(210) NiMgP surface (space group Pnma, #62) by PET-MAD, on a structure that it relaxed and DFT didn't => E_ads(H) (MLIP relaxation and energy) -0.34 eV, E_ads(OH) from MLIP relaxation -0.94 eV, MLP-predicted Ead of H minus that of OH on the MLP-relaxed structure 0.60 eV
HfPdGe (space group Pnma), (210) surface by PET-MAD, on a structure that it relaxed and DFT didn't => E_ads(H) (MLIP relaxation and energy) -0.48 eV, E_ads(CO) from MLIP relaxation -1.65 eV, MLP-predicted Ead of H minus that of CO on the MLP-relaxed structure 1.17 eV
(101̄2) SnCuY surface (space group P6₃mc, #186) by learned potential, on a structure that it relaxed and DFT didn't => E_ads(H) (MLIP relaxation and energy) -1.00 eV, E_ads(C) (MLIP relaxation and energy) 2.19 eV, E_ads(CH₃) from MLIP relaxation -0.22 eV